Calculated properties

## TiWFe4 (space group F-43m)
r2SCAN results
states at the Fermi level: 1.12 per eV per atom